K2Fe2O(C2O4)2Cl2·4H2O (Fdd2); r2SCAN+U+rVV10; unit-cell volume 3013 Å³; number of formula units Z 8
B$_{6}$P (R$\bar{3}$m); GGA-PBE; unit cell volume (hexagonal axes) 368.2 Å³; number of atoms in the cell 42; volume per atom 8.767 Å³
Y$_{2}$PdZn$_{4}$Ga$_{3}$ (P$\bar{4}$m2); r²SCAN; unit cell volume 179.2 Å³; number of formula units Z 1
Cu$_{6}$SnWSe$_{4}$S$_{4}$ (Imm2); GGA-PBEsol; conventional cell volume 656.9 Å³; number of formula units Z 2; volume per atom 20.53 Å³
L10 PdFe (P4/mmm); CHGNet 0.3.0 (machine-learned potential) (remark: doubtful: it relaxed to a cell whose proportions differ from the given one's by over 8%); conventional cell volume (Z = 1) 27.73 Å³
MgAsSe$_{3}$ (R$\bar{3}$); MACE-MPA-0+D3(BJ) (machine-learned potential); cell volume V (hexagonal axes) 729.1 Å³; number of formula units Z 6
Fe3SSe2 (P-6m2); SevenNet-l3i5 (machine-learned potential); unit cell volume 173.4 Å³; number of formula units Z 2; volume per atom 14.45 Å³
RuPtNi2Ge4 (Pm); DFT-LDA; unit cell volume (8 atoms) 111.3 Å³
Y$_{6}$CoSe$_{5}$ (C2/m); r²SCAN; volume of the conventional unit cell (24 atoms) 582.2 Å³
AlAg (P4/mmm); GGA-PBE; volume of the unit cell 34.02 Å³; number of atoms in the cell 2
Zn$_{3}$S$_{2}$Cl$_{2}$ (Cm); r²SCAN; volume of the unit cell 633.6 Å³; number of atoms in the cell 28; volume per atom 22.63 Å³
CdHgZnS$_{3}$ (Imm2); DFT-LDA; unit-cell volume (Z = 2) 269.5 Å³
NiCu$_{4}$Ag$_{2}$In$_{2}$ (C2/m); r²SCAN; cell volume (18 atoms) 264.7 Å³; volume per atom 14.70 Å³
HfSnSe4 (P4/mmm); GGA-PBE; unit cell volume 151.2 Å³; number of formula units Z 1
NaOsO$_{3}$ (R$\bar{3}$c); CHGNet 0.3.0 (machine-learned potential); cell volume V (hexagonal axes, 30 atoms) 335.9 Å³
Ge$_{3}$SiO$_{8}$ (Cmmm); GGA-PBEsol; conventional cell volume 216.4 Å³; number of formula units Z 2; volume per atom 9.016 Å³